r2SCAN predicts that Ca4NF5 [Immm, #71] (T/K = 300) has a frequency below which heat is carried (50%) of 97 cm-1 and a frequency below which heat is carried (90%) of 267 cm-1.
r2SCAN predicts that Ca5In2P6 [Pbam] (at 300 K) has a frequency below which heat is carried (50%) of 48 cm-1 and a frequency below which heat is carried (90%) of 148 cm-1.
r2SCAN+rVV10 gives SrZrSe3 [Pnma, #62] (T/K = 300) a frequency below which heat is carried (50%) of 50 cm-1 and a frequency below which heat is carried (90%) of 147 cm-1.
r2SCAN+rVV10 gives Ga5As3Se3 [Pmm2, #25] (T/K = 300) a frequency below which heat is carried (50%) of 48 cm-1 and a frequency below which heat is carried (90%) of 103 cm-1.
r2SCAN gives CrTiVSe4 [Cm, #8] (T/K = 600) a frequency below which heat is carried (50%) of 62 cm-1 and a frequency below which heat is carried (90%) of 132 cm-1.
r2SCAN gives CeHf3O8 [P1, #1] (T/K = 300) a frequency below which heat is carried (50%) of 62 cm-1 and a frequency below which heat is carried (90%) of 250 cm-1.
r2SCAN gives IrP3O9 [P-1] (at 600 K) a frequency below which heat is carried (50%) of 50 cm-1 and a frequency below which heat is carried (90%) of 290 cm-1.
r2SCAN gives CuAlF6 [R-3, #148] (T/K = 600) a frequency below which heat is carried (50%) of 96 cm-1 and a frequency below which heat is carried (90%) of 277 cm-1.
r2SCAN predicts that Ba2Sn [Pnma, #62] (T/K = 300) has a frequency below which heat is carried (50%) of 25 cm-1 and a frequency below which heat is carried (90%) of 78 cm-1.
r2SCAN gives ordered Hf0.75Zr0.25O2 [P-1, #2] (T/K = 300) a frequency below which heat is carried (50%) of 70 cm-1 and a frequency below which heat is carried (90%) of 248 cm-1.
r2SCAN+U predicts that Mg2FeSbO6 [R3, #146] (T/K = 300) has a frequency below which heat is carried (50%) of 81 cm-1 and a frequency below which heat is carried (90%) of 161 cm-1.
r2SCAN predicts that CaLa2PdO6 [P2_1/c, #14] (T/K = 600) has a frequency below which heat is carried (50%) of 50 cm-1 and a frequency below which heat is carried (90%) of 178 cm-1.
r2SCAN gives Cu2(OH)3Cl [Pnma, #62] (T/K = 300) a frequency below which heat is carried (50%) of 58 cm-1 and a frequency below which heat is carried (90%) of 139 cm-1.
r2SCAN+U predicts that MgNiSiO4 olivine (T/K = 300) has a frequency below which heat is carried (50%) of 91 cm-1 and a frequency below which heat is carried (90%) of 213 cm-1.
r2SCAN predicts that TiAuIn [F-43m, #216] (T/K = 600) has a frequency below which heat is carried (50%) of 40 cm-1 and a frequency below which heat is carried (90%) of 94 cm-1.
r2SCAN gives YAsO3 [R3m] (at 300 K) a frequency below which heat is carried (50%) of 46 cm-1 and a frequency below which heat is carried (90%) of 103 cm-1.